Calculations on an Ag-site vacancy (V$_{\mathrm{Ag}}$) in AgP$_{15}$ in P$\bar{1}$, no. 2 (in the growth that favours it most) with r²SCAN+rVV10 with HSE06 band edges yield an energy of defect formation with the Fermi level at the gap centre of 0.45 eV.
With r²SCAN+rVV10, we obtain for NbBr4 in C2/m an electron effective mass m$_{n}$* (density of states) of 2.2 m_0, an effective DOS N$_{c}$ (T = 300 K) of 8.2e+19 cm^-3, an E$_{CB2}$ − E$_{CB1}$ of 0.38 eV, an effective mass (holes) of 16 m_0, a hole DOS mass m$_{dh}$ of 19 m_0 and a VB effective density of states at 300 K of 2.2e+21 cm^-3.
Calculations on CuAl$_{8}$ in I4/mmm, no. 139 (-1% biaxial strain in the (001) plane) with r²SCAN+rVV10 yield an electronic density of states near the Fermi level (within about 0.2 eV) of 0.302 states/eV per atom, a strain energy of 2.350 meV/atom and an average in-plane normal stress (+ tensile, − compressive) of -2.319 GPa.
With r²SCAN+rVV10, we obtain for AuGaSe$_{2}$ in I$\bar{4}$2m, no. 121 an Au-projected mean phonon frequency of 83 cm-1, a Ga-projected mean phonon frequency of 154 cm-1 and a Se-projected mean phonon frequency of 157 cm-1.
Calculations on Ag3SiTe4 in I-42m with r²SCAN+rVV10 yield a shear modulus G of 9.0 GPa, a modulus of elasticity of 25.5 GPa, a Poisson's ratio of 0.41, a ρ$_{calc}$ of 5.97 g/cc, a bulk modulus (K) of 49.9 GPa and a universal anisotropic index of 1.5.
Calculations on AmI$_{2}$ in P2$_{1}$/c, no. 14 with r²SCAN+rVV10 yield a C46 of -1.1 GPa.
Calculations on Zn$_{14}$Ta$_{13}$S$_{15}$ in P$\bar{4}$m2, no. 115 (wavelength: 555, thickness: 200) with r²SCAN, from the optical spectrum yield a Drude plasma frequency of 1.92 eV.
Calculations on holes in BaMgF4 in Cmc21 with r²SCAN + spin-orbit coupling (remark: The holes are so heavy that they may hop rather than move in bands, which the calculation assumes) yield a Seebeck coefficient S at T = 300 K and doping concentration 1e+18 cm⁻³ of 860 μV K⁻¹, a Seebeck coefficient S at T = 300 K and doping concentration 1e+19 cm⁻³ of 661 μV K⁻¹, a Seebeck coefficient S at T = 300 K and doping concentration 1e+20 cm⁻³ of 463 μV K⁻¹ and a Seebeck coefficient S at T = 300 K and doping concentration 1e+21 cm⁻³ of 264 μV K⁻¹.
With HSE06 + spin-orbit coupling, we obtain for the In$_{0.125}$Al$_{0.875}$As$_{0.9375}$P$_{0.0625}$–GaAs heterointerface on a (001) GaAs substrate a conduction band lineup (second layer measured from the first layer) of -0.109 eV, a valence band lineup (first layer measured from the second layer) of -0.468 eV, a calculated energy gap of the first layer of 1.881 eV and a calculated energy gap of the second layer of 1.304 eV.
Calculations on Hg$_{4}$Se$_{3}$Te in R3m, no. 160 (-1% biaxial strain in the (0001) plane) with DFT (r2SCAN) yield a cell volume per atom of 30.8 A^3/atom.
With r²SCAN+rVV10, we obtain for Cs3PrTm2Se6 in C2/m a ΔH$_{f}$ of -2.02 eV per atom.
Calculations on Ba$_{3}$Ga$_{2}$Ge$_{3}$ in Cmcm, no. 63 with hybrid DFT (HSE06) yield a calculated bandgap energy of 0.00 eV.
With DFT (r2SCAN), we obtain for Ti$_{4}$BC$_{2}$ in Cmcm, no. 63 an interband imaginary permittivity ε″ at 0.5 eV of 55, an interband imaginary permittivity ε″ at 0.75 eV of 34, an interband imaginary permittivity ε″ at 1 eV of 25, an interband imaginary permittivity ε″ at 1.25 eV of 16, an interband imaginary permittivity ε″ at 1.5 eV of 16 and an interband imaginary permittivity ε″ at 2 eV of 19.
Calculations on holes in the valence band of thortveitite (Sc$_{2}$Si$_{2}$O$_{7}$) in C2/m, no. 12 with PBEsol on HSE06 bands (remark: At their thermal speed the carriers would travel less than 0.5 nm between collisions, so transport in bands, which the calculation assumes, doesn't hold) yield a μ$_{drift}$ (300 K) of 2.9 cm² V⁻¹ s⁻¹, a 300 K thermoelectric weighted mobility (μ$_{W}$) of 39 cm² V⁻¹ s⁻¹, a diffusivity D (T = 300 K) of 0.075 cm²/s, a transport relaxation time τ at 300 K of 6.2 fs, an acoustic phonon contribution to resistivity (to the nearest 5%) of 5 and a conductivity mass (300 K) of 3.7 m_0.
With DFT (r2SCAN), we obtain for Ca$_{3}$Ir in Pnma, no. 62 an average Bader charge of Ca of 1.13 e and an average Bader charge of Ir of -3.39 e.
Calculations on VRu$_{2}$Ir$_{6}$ in C2/m, no. 12 with DFT (r2SCAN) yield a N_3d(E$_{F}$) of V in states/(eV·V atom) of 0.99, a N_4d(E$_{F}$) of Ru in states/(eV·Ru atom) of 1.04 and a N_5d(E$_{F}$) of Ir in states/(eV·Ir atom) of 0.82.
With DFT (r2SCAN), we obtain for Nb$_{5}$Ge$_{3}$B in P6$_{3}$/mcm, no. 193 a high-energy cut-off of the phonon spectrum of 73 meV.
With DFT (LDA), we obtain for InZnI$_{3}$ in C2/m, no. 12 an E$_{onset}$ (α = 10 μm⁻¹) of 2.726 eV, a spectral reflectance at 589 nm of 25.21 %, a 589 nm refractive index of 3.017, an extinction coefficient κ (λ = 589 nm) of 0.000, a 193 nm refractive index of 1.611 and an extinction coefficient κ (λ = 193 nm) of 1.607.
With DFT (r2SCAN), we obtain for Ti2CoSi in F-43m (on the lattice of Ti2CoGa) a lowest ω$_{opt}$(Γ) (< 0 if imaginary) of 190.1 cm-1.
With DFT-PBEsol, we obtain for NbPt in P2/m, no. 10 (on the lattice of NbCu) a lowest ω$_{opt}$(Γ) (< 0 if imaginary) of 106.4 cm-1.
With DFT (r2SCAN), we obtain for ZrCuIn in F$\bar{4}$3m, no. 216 (on the lattice of ZrAuIn) a lowest ω$_{opt}$(Γ) (< 0 if imaginary) of 137.6 cm-1.
Calculations on SrTlO$_{3}$ in Pm$\bar{3}$m, no. 221 (on the lattice of BaTlO3) with MACE-MPA-0 (machine-learned potential) yield a VRH shear modulus G of 27.35 GPa, a Hill Young's modulus E$_{H}$ of 72.70 GPa, an elastic stiffness coefficient c$_{11}$ of 129.8 GPa, an elastic stiffness coefficient c$_{12}$ of 41.40 GPa, an elastic stiffness coefficient c$_{44}$ of 19.63 GPa and an isotropic Poisson ratio (VRH) of 0.329.
Calculations on Ni$_{8}$CrGe$_{7}$Te$_{8}$O$_{48}$ in P312, no. 149 with r²SCAN+U (remark: the magnetic order is undecided) yield a magnetic moment per atom of 0.08 μ_B/atom.
With DFT (r2SCAN), we obtain for Ni$_{2}$RhGe in Fmmm, no. 69 a bare Drude plasma energy of 2.66 eV, a lowest of the three principal unscreened plasma energies of 2.14 eV, a lowest plasmon frequency of 18.15 eV, a negative of the ratio of the real to the imaginary part of the permittivity at 633 nm of 0.02, a fraction of incident sunlight absorbed by an opaque specimen of 38 % and a luminous transmittance of a 10 nm thick film of 15 %.